MnMgF₄ (space group P2₁/c, #14) was studied in r2SCAN+U, where its formation energy equals -3.4 eV atom⁻¹.
Within r²SCAN, RaPo (space group Fm3̄m, #225) is found to have a Debye average elastic wave velocity (v_m) of 1.55 km/s, a longitudinal sound velocity along the fastest direction of 2.95 km/s, a lowest elastic wave velocity along any direction of 1.15 km/s, a Z_ac (polycrystalline) of 18.0 MRayl and a Cahill minimum thermal conductivity κ_min at room temperature of 0.22 W/m·K.
Within r²SCAN, AuAgYSi₂ (space group I4̄m2, #119) is found to have a DOS at the Fermi level of 0.20 per eV per atom.
Ca2ZnAl (space group P4/mmm) was studied in r²SCAN, where its mean atoms-in-molecules (AIM) basin volume for Ca equals 15.3 Å3, its mean atoms-in-molecules (AIM) basin volume for Zn equals 32.4 Å3 and its mean atoms-in-molecules (AIM) basin volume for Al equals 37.2 Å3.
The (0001) surface of MgCoO3 (space group R-3) (4.5 Å film) was studied in r²SCAN, where its magnetization M equals 0.2 Bohr magnetons per atom.
Within r²SCAN, CuPaP₂ (space group I4/mmm, #139) is found to have a DOS at the Fermi level (SOC included) of 0.77 per eV per atom.
Pd₂Sr₂SbAs (space group C2/m, #12) was studied in r²SCAN (remark: doubtful), where its density of states within about 0.4 eV of the Fermi energy equals 0.579 states/eV per atom.
the RuGa/4H-SiC(0001̄) metal-semiconductor junction was studied in r²SCAN, where its interfacial energy per unit area (γ_int) equals 1.57 J m-2.
Within r2SCAN+SOC, electrons in Ca5Mo2N7 (space group P-1) is found to have a 300 K Seebeck coefficient when doped to 1e+18 carriers per cubic centimeter of -624 uV/K, a 300 K Seebeck coefficient when doped to 1e+19 carriers per cubic centimeter of -426 uV/K, a 300 K Seebeck coefficient when doped to 1e+20 carriers per cubic centimeter of -234 uV/K and a 300 K Seebeck coefficient when doped to 1e+21 carriers per cubic centimeter of -67 uV/K.
GaInZnSe₄ (space group I4̄, #82) was studied in r2SCAN+rVV10 shifted to the HSE06 gap, where its calculated energy difference ΔE (absorption onset minus band gap) equals 0.04 eV, its threshold energy for direct absorption of 10 per micrometer equals 3.20 eV, its α_direct at λ = 589 nm equals 0.00 per μm and its maximum theoretical PV efficiency for a 0.5-micrometer-thick absorber (direct absorption only) equals 17.5 %.
Within HSE, SnAl₃Pd₂ (space group Pn3̄m, #224) is found to have a calculated band gap E_g of 0.0 eV.
GaZn₂Fe (space group I4/mmm, #139) was studied in r²SCAN, where its ρλ figure of merit along the worst transport axis equals 23.3 ×10⁻¹⁶ Ω m².
CdHgZn2S4 (space group Cm) (-0.75% uniaxial strain along [010]) was studied in evGW0@r2SCAN, where its calculated band gap E_g equals 2.2 eV.
Within r2SCAN+SOC, ScAuAg (space group P4/nmm) is found to have a V/N of 18 Å³/atom.
inverse spinel nickel aluminate(013) surface (space group Imma, #74) was studied in r2SCAN+U (remark: may be polar), where its surface energy equals 1.8 J m-2.
Within GGA-PBEsol, MoZrHfN₂ (space group R3m, #160) is found to have a calculated band gap E_g of 0.0 eV.